DFT (PBEsol) gives NbMoPtAl5 [Pmm2, No. 25] a lowest optical phonon at the zone centre (negative if imaginary) of 107.0 cm⁻¹, an electron-phonon coupling constant λ of 0.341 and an electrons' mean free path at 300 K of 5.575 nm.

DFT (r2SCAN) predicts that ZnS [P3m1] has a formation energy of -1.0 eV/atom. Experiment gives ZnS (phase not stated) a formation enthalpy of -202.9 kJ/mol, or -1.051 eV/atom (298 K).

hybrid DFT (HSE06) predicts that CdTl2SiSe4 [I-42m, No. 121] has a calculated smallest direct gap of 1.415 eV.

DFT (r2SCAN) predicts that Ba3Au3Al [C2/m] has a field gradient Vzz (Al) of 1.29 ×10²¹ V/m², a field gradient's asymmetry (Al) of 0.26, a quadrupole coupling size (Al) of 4.58 MHz and a highest NQR line (Al) of 1.35 MHz.